According to r2SCAN, the manganese tantalum nitride MnTaN in P4/nmm has a maximum magnetic moment on an individual atom of 2.94 Bohr magnetons, a magnetization of 0.00 T, an unsigned degree of spin polarisation at E<sub>F</sub> of 0.00 % and an energy advantage of parallel spin alignment over the best alternative arrangement of -73 meV per magnetic atom.
At the r2SCAN+U level, NiGe2O5 in P-1 shows a maximum magnetic moment on an individual atom of 1.70 Bohr magnetons, a magnetization of 0.00 T and an energy advantage of parallel spin alignment over the best alternative arrangement of -2 meV per magnetic atom.
According to HSE06, the magnesium nickel hafnium oxide MgNi<sub>7</sub>Hf<sub>4</sub>O<sub>16</sub> in R-3m (remark: the magnetic order is undecided) has a maximum magnetic moment on an individual atom of 1.72 Bohr magnetons, a magnetization of 0.52 T and an energy advantage of parallel spin alignment over the best alternative arrangement of 0.0 meV per magnetic atom.